{"compound": "B12 La1 Mg1", "space_group": "No. 123", "method": "r2SCAN", "N(E_F) [per eV per atom]": 0.079}
{"compound": "half-Heusler HfPdSn", "space_group": "F-43m", "method": "r2SCAN", "net magnetic moment μ [μ_B/atom]": 0.00}
{"compound": "CuH₂C₁₀O₄F₁₂", "space_group": "No. 2", "method": "r²SCAN+rVV10", "VB1–VB2 splitting in the spin channel of the VBM [eV]": 0.42, "energy distance to the opposite-spin VBM [eV]": 0.31}
{"compound": "Al2 N1 P1", "space_group": "No. 160", "method": "r2SCAN", "lowest zone-center optical phonon frequency (negative if imaginary) [cm⁻¹]": 86.98}
{"compound": "Ni1 Te4 Y5", "space_group": "No. 87", "method": "PBEsol", "lowest zone-center optical phonon frequency (negative if imaginary) [cm⁻¹]": 35.16}
{"compound": "Ca2 Cr1 F8", "space_group": "No. 2", "method": "r²SCAN+U", "E_form [eV per atom]": -3.54}
{"compound": "P312 SrGeTeO₆(0001) on a P3̄m1 La₂O₃(0001) substrate", "method": "r²SCAN+rVV10", "W_sep [J m⁻²]": 0.71, "d_min (film–substrate) [angstrom]": 2.31}
{"compound": "Na3As", "space_group": "P63/mmc", "system": "holes", "method": "HSE06+SOC", "(PF/τ)_max (300 K) [×10¹⁰ W/(m K² s)]": 11, "(PF/τ)_max (600 K) [×10¹⁰ W/(m K² s)]": 31, "(PF/τ)_max (900 K) [×10¹⁰ W/(m K² s)]": 51}
{"compound": "B1 Ni1 Ru2 Zr1", "space_group": "No. 123", "method": "r2SCAN", "EFG V_zz (B) [×10²¹ V/m²]": 0.17, "boron electric field gradient (EFG) asymmetry parameter": 0.00, "abs(C_Q) for B [MHz]": 0.162, "position of the highest-frequency peak in the boron NQR spectrum [MHz]": 0.081}
{"compound": "dihafnium sulfide (Hf₂S)", "space_group": "No. 194", "system": "uniaxially strained by +1.2% along [112̄0]", "method": "optPBE-vdW", "lowest zone-center optical phonon frequency (negative if imaginary) [cm⁻¹]": 75.20}
{"compound": "Ga2 O1 Ti6 (100)", "space_group": "No. 225", "system": "top layer Ti₂Ga₂, then Ti₄O", "method": "r2SCAN", "electron work function [eV]": 3.71}
{"compound": "Ge1 In3 Pt4 Y2", "space_group": "No. 115", "method": "r2SCAN", "EFG V_zz (Y) [×10²¹ V/m²]": 8.41, "yttrium electric field gradient (EFG) asymmetry parameter": 0.19, "EFG V_zz (Ge) [×10²¹ V/m²]": -3.27, "germanium electric field gradient (EFG) asymmetry parameter": 0.00, "abs(C_Q) for Ge [MHz]": 15.5, "position of the highest-frequency peak in the germanium NQR spectrum [MHz]": 2.59}
{"compound": "Ag12 Ca1", "space_group": "No. 139", "method": "r2SCAN", "reflectance at a wavelength of 450 nm [%]": 82, "reflectance at a wavelength of 550 nm [%]": 88, "reflectance at a wavelength of 633 nm [%]": 90, "reflectance at a wavelength of 650 nm [%]": 91}
{"compound": "As4 Be1 Sn2 Zn1", "space_group": "No. 121", "method": "r2SCAN", "remark": "without LO-TO splitting", "highest-frequency Γ mode without LO–TO splitting [cm⁻¹]": 483}
{"compound": "La3In4Ge2", "space_group": "C2/m", "method": "MACE-MPA-0 (machine-learned potential)", "arithmetic mean of the Voigt and Reuss shear moduli [GPa]": 29.11, "polycrystalline Young's modulus (Hill) [GPa]": 74.01, "polycrystalline Poisson's ratio ν (Hill average)": 0.271, "longitudinal sound speed in the polycrystalline material [km/s]": 3.722, "transverse elastic wave velocity in the polycrystal [km/s]": 2.085, "elastic Debye temperature θ_D [K]": 227.2}
{"compound": "BaRhBiAs", "space_group": "P4/nmm", "method": "r²SCAN+rVV10", "EFG V_zz (Bi) [×10²¹ V/m²]": -93.4, "bismuth electric field gradient (EFG) asymmetry parameter": 0.00, "abs(C_Q) for Bi [MHz]": 953, "position of the highest-frequency peak in the bismuth NQR spectrum [MHz]": 159, "EFG V_zz (As) [×10²¹ V/m²]": -2.82, "arsenic electric field gradient (EFG) asymmetry parameter": 0.00}
{"compound": "Al1 Rh2 Zn1", "space_group": "No. 123", "method": "r2SCAN", "Im ε_inter at ħω = 0.5 eV": 22, "Im ε_inter at ħω = 0.75 eV": 16, "Im ε_inter at ħω = 1 eV": 15, "Im ε_inter at ħω = 1.25 eV": 14, "Im ε_inter at ħω = 1.5 eV": 15, "Im ε_inter at ħω = 2 eV": 15}
{"compound": "MgNi2As2", "space_group": "I4/mmm", "system": "(103) surface, no spin", "method": "r2SCAN", "E_surf [J m⁻²]": 0.41}
{"compound": "Br2 I1 Nd1", "space_group": "No. 12", "method": "r²SCAN+rVV10", "in-plane electron effective mass [mₑ]": 0.91, "density of states effective mass for electrons [mₑ]": 1.0, "N_C (300 K) [cm^-3]": 2.5e+19, "gap to the next-higher conduction band [eV]": 0.35, "valence-band hole effective mass [mₑ]": 1.1, "in-plane m_h* [mₑ]": 1.4}
{"compound": "delafossite silver aluminum oxide", "space_group": "No. 166", "system": "biaxial ε_∥ = +0.5%, (0001) plane", "method": "LAK", "strain energy E_s [meV atom⁻¹]": 0.534, "average in-plane normal stress (+ tensile, − compressive) [GPa]": 1.842}
{"compound": "W on β-Ga2O3(-201)", "method": "r2SCAN", "γ_int [J m⁻²]": 1.30}
{"compound": "Ba3 S5 Ti1", "space_group": "No. 140", "system": "V_Ti defect", "method": "HSE06", "charge-state transition level (0/2+) referenced to the VBM [eV]": 0.79, "charge-state transition level (0/2+) under the CBM [eV]": 1.42, "charge-state transition level (2−/0) referenced to the VBM [eV]": 1.37, "charge-state transition level (2−/0) under the CBM [eV]": 0.84, "charge-state transition level (4−/2−) referenced to the VBM [eV]": 1.76, "charge-state transition level (4−/2−) under the CBM [eV]": 0.45}
{"compound": "arsenic(III) oxide (As₂O₃)", "space_group": "No. 159", "method": "mTASK", "calculated band gap [eV]": 4.12, "experiment": "As2O3 (phase not stated): band gap = 4.0 eV"}
{"compound": "Ag2 Ga1 Pd1 Y4 (101̄1)", "space_group": "No. 166", "system": "top layer Pd, then Y", "method": "r2SCAN", "electron work function [eV]": 3.22}